We ran r2SCAN on PtHfGe (space group P6̄2m, #189) and found that its unit cell volume (9 atoms) is 152.2 Å³.
We ran PBEsol on SnSi3 (space group P-4m2) and found that its unit cell volume is 92.94 Å³, its number of atoms in the cell is 4 and its volume per atom is 23.24 Å³.
We ran r2SCAN on GaMnCuS₄ (space group P4₁22, #91) and found that its unit cell volume is 484.7 Å³ and its number of formula units Z is 4.
When Ti₃ZrCa₄Si₄O₂₀ (space group P1̄, #2) is calculated with r2SCAN, the unit cell volume is 377.9 Å³ and the number of formula units Z is 1.
We ran GFN1-xTB (tight binding) on TiS₂ (space group P3̄m1, #164) (remark: doubtful: it relaxed to a cell whose proportions differ from the given one's by over 8%) and found that its unit cell volume (3 atoms) is 51.94 Å³.
When Sc₄La₂As₂S (space group Cm, #8) is calculated with r2SCAN, the unit cell volume is 435.7 Å³, the number of atoms in the cell is 18 and the volume per atom is 24.21 Å³.
When InCsS₂ (space group I4̄m2, #119) is calculated with r2SCAN, the unit cell volume (8 atoms) is 237.1 Å³ and the volume per atom is 29.64 Å³.
When Hf₃Ge₂ (space group P4/mbm, #127) is calculated with revPBE, the unit cell volume is 193.3 Å³ and the number of formula units Z is 2.